Simulation summary

* MgGeO2 (I4mm): LDA formation energy -2.02 eV per atom
* α-zirconium (P63/mmc): r²SCAN highest mode slope 4.8 cm-1/GPa, highest mode Gruneisen parameter 3.30, least Gruneisen parameter of modes from 50 cm-1 -0.9, bulk modulus 96 GPa [measured: bulk modulus = 91 GPa (hexagonal)]
* K2Li2HfTe4 (C222): r2SCAN+D3(BJ)-ATM (remark: without LO-TO splitting) highest zone-center phonon frequency 386 cm⁻¹
* CaY3Co (Pm-3m): r²SCAN net magnetic moment 0.00 μB per atom
* UPd5Ag2 (I4/mmm): r²SCAN calculated band gap 0.00 eV
* Cu3Co (Immm): r²SCAN density 8.971 g/cm³, mean distance to the nearest neighbour 2.472 Å, lattice constant a 2.591 Å, lattice constant b 4.227 Å, lattice constant c 8.437 Å, mean distance from the Cu site to its 8 nearest neighbours 2.476 Å
* YAl4Sn (F-43m): HISS density of states within about 0.4 eV of the Fermi level 0.457 states/eV per atom
* La2Rh4PdSn3 (P-4m2): r²SCAN quadrupole coupling size (Pd) 49.5 MHz, highest NQR line (Pd) 14.9 MHz
* KHClI (Pm): TASK calculated band gap 6.15 eV
* SrSn3Cl8 (Pm-3m), 119Sn Mössbauer spectroscopy: r2SCAN+rVV10 isomer shift against CaSnO3 or SnO2 (Sn) 4.42 mm/s, quadrupole splitting (Sn) 0.01 mm/s, field gradient Vzz (Sn) -0.173 ×10²¹ V/m², field gradient's asymmetry (Sn) 0.00
* film of gold(111) on tantalum hemicarbide (01−12): r2SCAN+rVV10 work of separation 3.46 J/m², work of adhesion (at most twice the metal's surface energy) 2.45 J/m², contact angle 0 degrees, spacing 1.84 Å
* 4H-SiC covered by a-SrO: r2SCAN with hybrid band edges (remark: a learned potential made the glass; this method failed a lab check: barrier for electrons) electron barrier -0.871 eV
* Ti2MoRu (P4/mmm): GGA-PBEsol bulk modulus 209 GPa
* Nb4CN2 (I-4m2): HSEsol density of states within about 0.2 eV of the Fermi level 0.356 states/eV per atom
* PtTe2F (C2/m), at 600 K: r2SCAN+rVV10 frequency below which heat is carried in 100 nm grains (50%) 52 cm-1, frequency below which heat is carried in 100 nm grains (90%) 88 cm-1
* InSnSe2 (R-3m): r2SCAN+rVV10 shear modulus 19.0 GPa, Young's modulus 51.5 GPa, Poisson ratio 0.35, density 6.32 g/cm³, hydrostatic bulk modulus 58.0 GPa, universal anisotropy index 1.7
* NaFeN (P21/c): r²SCAN mean field temperature 1470 K, Curie Weiss temperature -1980 K, magnon bandwidth 244 meV
* amorphous tin-germanium-tellurium (8 at.% Sn, 28 at.% Ge and 64 at.% Te): r2SCAN+rVV10 (remark: a learned potential made the glass; this method failed its lab check; its conductivities tend to be low) Allen-Feldman thermal conductivity at 300 K 0.150 W/(m K), thermal diffusivity at 300 K 0.124 mm²/s
* Cu2ZnSiS4 (copper zinc silicon sulfide) (Pmn21), Cu-on-Zn antisite (Cu_Zn): DD-RSH-CAM transition level above valence band (0/-1) 0.94 eV, transition level below conduction band (0/-1) 2.36 eV
* NaCrPo2 (P-3m1): r2SCAN+rVV10 states at Fermi level with spin-orbit coupling 0.35 per eV per atom
* MgAg2Au3 (Cmmm): r²SCAN formation energy -0.26 eV per atom
* NaLuP2S6 (P-1): r²SCAN bulk modulus 27 GPa
* Ni2CrS4 (Imma): r²SCAN shear modulus 42 GPa, Young's modulus 107 GPa
* NbW4Mo (C2/m), -3% uniaxial strain along [010]: MACE-MPA-0 (machine-learned potential) lowest optical phonon at the zone centre (negative if imaginary) 139.3 cm⁻¹
* Tl2HgTeSe (P21/m): r2SCAN+rVV10 field gradient Vzz (Te) 16.8 ×10²¹ V/m², field gradient's asymmetry (Te) 0.94, field gradient Vzz (Se) 18.1 ×10²¹ V/m², field gradient's asymmetry (Se) 0.38
* C30H16Cl2CuN4O4 (P-1): r2SCAN+rVV10 shifted to the HSE06 gap refractive index at long wavelengths 1.98, electronic permittivity 3.91, refractive index at 589 nm 2.14, birefringence at long wavelengths 0.621, birefringence at 589 nm 0.858, onset of direct absorption at 1 per μm 2.66 eV
* Ta2RhPt (P4/mmm): r²SCAN (remark: metallic, and in good metals electrons carry most of the heat) bulk over shear modulus 2.36, longitudinal sound speed 4.88 km/s, transverse sound speed 2.54 km/s, mean sound speed 2.84 km/s, Debye temperature 337 K, minimum lattice thermal conductivity 0.88 W/(m K)
* Na3LiTcO5 (P-1): r²SCAN distance to the next valence band of its spin 0.04 eV
* Ag2MgGeTe4 (I-42m): r2SCAN+rVV10 and r2SCAN (remark: signs depend on the cell's orientation) piezoelectric stress coefficient (e14) -0.07 C/m², piezoelectric stress coefficient (e36) -0.08 C/m²
* SbAsTe3 (C2/m), holes: r2SCAN + SOC (remark: The undoped crystal's own electrons and holes change the coefficient by 10 μV/K or more up to 10¹⁸ per cm³ at 300 K, up to 10¹⁹ at 600 K and up to 10²⁰ at 900 K, and the second set's often at heavier doping and lower temperature too. Those values, of which some even have their sign reversed, hang on the gap, and on giving electrons and holes the same relaxation time. r2SCAN usually makes a gap too narrow. HSE06 gives these bands a gap of 0.35 eV) Seebeck coefficient at 300 K (doping 1e+18 per cm³) 300 μV/K, Seebeck coefficient at 300 K (doping 1e+19 per cm³) 201 μV/K, Seebeck coefficient at 300 K (doping 1e+20 per cm³) 96 μV/K, Seebeck coefficient at 300 K (doping 1e+21 per cm³) 59 μV/K
* LaCoS3 (Pnma): r²SCAN elastic constant (C44) 58.4 GPa, elastic constant (C55) 45.7 GPa, elastic constant (C66) 70.3 GPa
* La2C (R-3m): r2SCAN+rVV10 reflectance (450 nm) 42 %, reflectance (550 nm) 51 %, reflectance (633 nm) 48 %, reflectance (650 nm) 46 %